According to DFT-r2SCAN, Nb$_3$VMo$_4$ (Pmmm, #47) (remark: metallic, and in good metals electrons carry most of the heat) has a K/G of 3.04, a longitudinal sound velocity of 5.96 km/s, a transverse acoustic velocity of 2.85 km/s, a mean sound velocity v$_m$ of 3.20 km/s, a θ$_D$ of 378 K and a κ$_{min}$ of 1.0 W/mK.

According to DFT-r2SCAN, Ti3ZnN (Pm-3m) has an a-axis lattice constant of 4.086 Å, a calculated density of 5.428 g cm⁻³ and an avg. NN distance r$_{NN}$ of 2.212 Å.

At the r2SCAN+rVV10 level, the La$_6$SiP$_2$Se$_3$ (100) surface (C2/m, #12) (terminated by La$_2$PSe over La$_2$SiSe) shows an outward relaxation of surface La atoms relative to the slab center of -0.11 Å, an outward relaxation of surface Se atoms relative to the slab center of 0.09 Å and an outward relaxation of surface P atoms relative to the slab center of -0.03 Å.

According to DFT (LDA), CsRb$_3$Na$_4$Se$_2$Te$_2$ (I4mm, #107) (remark: doubtful: it includes the strain energy of another functional's geometry) has a mixing energy relative to Rb$_2$Na$_2$SeTe and Cs$_2$Na$_2$SeTe in the P4mm structure of 0.683 meV atom⁻¹.